Crystal	Space group	Theory	Result
Mo3CrRh11Pt	Amm2, No. 38	PBEsol	unit-cell volume (32 atoms) 438.7 Å³
zinc blende SnGe	-	revTPSS	unit cell volume 231.4 Å³; number of atoms in the cell 8
La2Mn2Rh3B4	Fmmm	MACE-MPA-0 (machine-learned potential)	conventional cell volume (44 atoms) 631.0 Å³
SrMnO2	P21/m, No. 11	r2SCAN+U	cell volume (8 atoms) 113.4 Å³
LiSr2Mg2GaN4	P21/m, No. 11	r2SCAN	volume of the conventional unit cell (20 atoms) 274.4 Å³
NaBeP	P63/mmc, No. 194	r2SCAN+rVV10	unit-cell volume (6 atoms) 101.3 Å³
rock salt NbC	Fm-3m, No. 225	SCAN	conventional cell volume 91.05 Å³; number of atoms in the cell 8
Ti4CoNiAl5	Pm, No. 6	r2SCAN	volume of the unit cell (Z = 1) 168.2 Å³
Hf2Ga	I4/mmm, No. 139	PET-OMAD-S (machine-learned potential)	unit cell volume (Z = 2) 116.5 Å³; volume per atom 19.41 Å³
SmIrPt	Imma, No. 74	HSE06	cell volume V 222.2 Å³; number of formula units Z 4
TaWC	P3m1	PBE	volume of the conventional unit cell 39.78 Å³; number of atoms in the cell 3; volume per atom 13.26 Å³
Y3ThC4Cl4	Cm	r2SCAN+rVV10	unit-cell volume 486.0 Å³; number of atoms in the cell 24